DFT results

r2SCAN+rVV10 run on cubic LuMg (110)/orthorhombic Zr3AlN (010) finished: W_sep = 2.95 J m⁻², shortest distance across the interface = 2.74 Å, work function of LuMg minus that of Zr3AlN = -0.26 eV
r2SCAN+rVV10 run on P63/mmc Zr(0001) on P4/mmm CoPt(001) finished: W_sep = 5.50 J m⁻², shortest distance across the interface = 2.69 Å, work function of Zr minus that of CoPt = -0.780 eV
r2SCAN+rVV10 run on I4/mmm WSi2(001) on Fd-3m ZnAl2O4(110) (remark: this method failed a lab check: work of separation) finished: W_sep = 1.80 J m⁻²
r2SCAN+rVV10 run on rhombohedral Bi2GeTe4 (0001)/hexagonal MoSe2 (0001) finished: W_sep = 0.268 J m⁻², shortest distance across the interface = 3.68 Å, interfacial dipole shift = -0.0336 eV
r2SCAN+rVV10 run on R-3m Bi3Se4(0001) on P63mc ZnS(0001)B [4H polytype], fit 2 (remark: this method failed a lab check: work of separation) finished: W_sep = 0.248 J m⁻²
r2SCAN+rVV10 run on bcc Cs (110)/cubic GaN (110) (remark: this method failed a lab check: work of separation) finished: W_sep = 0.618 J m⁻²
r2SCAN+rVV10 run on orthorhombic HfSi2 (001)/hexagonal NbB2 (10-11) finished: W_sep = 2.56 J m⁻², shortest distance across the interface = 2.01 Å, work function of HfSi2 minus that of NbB2 = 0.04 eV
r2SCAN+rVV10 run on P21/c La2Si2O7(001) on Pnnm FeAs2(010) finished: W_sep = 0.53 J m⁻², shortest distance across the interface = 1.88 Å, interfacial dipole shift = -1.58 eV
r2SCAN+rVV10 run on R3c Ag3AsSe3(11-20) on P63mc CdBr2(0001) [4H polytype] finished: W_sep = 0.191 J m⁻², shortest distance across the interface = 3.43 Å, interfacial dipole shift = 0.165 eV
r2SCAN+rVV10 run on P63/mmc ScTe(10-10) on Pnma ZrGe(001) finished: W_sep = 0.895 J m⁻², shortest distance across the interface = 2.74 Å, work function of ScTe minus that of ZrGe = -0.176 eV
r2SCAN+rVV10 run on GaN (11−20) covered by Sb (0001) (remark: this method failed its lab check) finished: W_sep = 0.59 J m⁻², adhesion work (no more than twice the surface energy of the metal) = 0.59 J m⁻², contact angle θ = 14 °
r2SCAN+rVV10 run on Pa-3 CoS2(100) on Pnma Sb2Se3(100) (remark: this method failed a lab check: work of separation) finished: W_sep = 0.33 J m⁻²
r2SCAN+rVV10 run on orthorhombic SrSn (010)/hexagonal Be (0001) finished: W_sep = 1.34 J m⁻², shortest distance across the interface = 2.91 Å, work function of SrSn minus that of Be = -3.33 eV
r2SCAN+rVV10 run on hexagonal Ta4AlC3 (0001)/B2 YAg (100) finished: W_sep = 3.07 J m⁻², shortest distance across the interface = 2.63 Å, work function of Ta4AlC3 minus that of YAg = 0.88 eV
r2SCAN+rVV10 run on cubic NbN (100)/β-Ba2TiO4 (001) (remark: this method failed a lab check: work of separation) finished: W_sep = 0.849 J m⁻²
r2SCAN+rVV10 run on TiB (210) covered by Hf (0001) finished: W_sep = 3.95 J m⁻², adhesion work (no more than twice the surface energy of the metal) = 3.95 J m⁻², contact angle θ = 34 °, interfacial spacing d = 1.93 Å
r2SCAN+rVV10 run on tetragonal Cu2HgGeS4 (001)/trigonal BaMg2As2 (0001) finished: W_sep = 0.84 J m⁻², shortest distance across the interface = 2.35 Å
r2SCAN+rVV10 run on Fdd2 Sr3As4(110) on C2/m Ga2O3(100) finished: W_sep = 0.645 J m⁻², shortest distance across the interface = 2.40 Å, interfacial dipole shift = -0.395 eV
r2SCAN+rVV10 run on cubic Nb3Pt (111)/hexagonal Dy (0001) finished: W_sep = 3.69 J m⁻², shortest distance across the interface = 2.74 Å, work function of Nb3Pt minus that of Dy = 0.67 eV
r2SCAN+rVV10 run on fcc Pd (111)/tetragonal CoPt (101) finished: W_sep = 4.04 J m⁻², shortest distance across the interface = 2.65 Å, work function of Pd minus that of CoPt = 0.291 eV
r2SCAN+rVV10 run on NaCl-type NdTe (100)/orthorhombic Si2N2O (110) (remark: this method failed a lab check: work of separation) finished: W_sep = 1.70 J m⁻²
r2SCAN+rVV10 run on TaN (11-20) [P-6m2]/hexagonal Ti (0001) finished: W_sep = 5.13 J m⁻², shortest distance across the interface = 2.24 Å, work function of TaN minus that of Ti = -0.10 eV
r2SCAN+rVV10 run on A15 Nb3Te (111)/wurtz-stannite Cu2CdSiS4 (010) (remark: this method failed a lab check: work of separation) finished: W_sep = 2.26 J m⁻²
r2SCAN+rVV10 run on cubic FeCo (110)/trigonal Si3N4 (10-10) (remark: this method failed a lab check: work of separation) finished: W_sep = 2.37 J m⁻²
r2SCAN+rVV10 run on tetragonal SnO (001)/cubic BaTe (100) finished: W_sep = 0.281 J m⁻², shortest distance across the interface = 3.72 Å, interfacial dipole shift = 0.144 eV
r2SCAN+rVV10 run on P63mc BeO(10-10) on I-43m Li3NbO4(100) finished: W_sep = 0.907 J m⁻², shortest distance across the interface = 1.71 Å, interfacial dipole shift = 0.991 eV
r2SCAN+rVV10 run on R-3m CdCl2(0001) on P-3m1 AgScSe2(10-10) finished: W_sep = 0.196 J m⁻², shortest distance across the interface = 3.62 Å, interfacial dipole shift = -0.107 eV
r2SCAN+rVV10 run on cubic Ca (111)/orthorhombic AlGaN2 (010) [wurtzite (10-10)], coincidence cell 2 (remark: this method failed a lab check: work of separation) finished: W_sep = 2.10 J m⁻²
r2SCAN+rVV10 run on rhombohedral KNdTe2 (10-11)/tetragonal Cu2HgSiTe4 (110) finished: W_sep = 0.528 J m⁻², shortest distance across the interface = 2.49 Å, interfacial dipole shift = -1.08 eV
r2SCAN+rVV10 run on Si-terminated Ti3SiC2 (0001) covered by CuAu (101) finished: W_sep = 2.77 J m⁻², adhesion work (no more than twice the surface energy of the metal) = 2.77 J m⁻², contact angle θ = 13.4 °, interfacial spacing d = 1.92 Å
r2SCAN+rVV10 run on hexagonal Yb3Si5 (10-10)/α-Pt2Si (101) finished: W_sep = 2.90 J m⁻², shortest distance across the interface = 2.33 Å, work function of Yb3Si5 minus that of Pt2Si = -0.89 eV
r2SCAN+rVV10 run on Cu(111) on TiSi2(001) (C54 structure) (remark: this method failed its lab check) finished: W_sep = 3.30 J m⁻², adhesion work (no more than twice the surface energy of the metal) = 3.30 J m⁻², contact angle θ = 39 °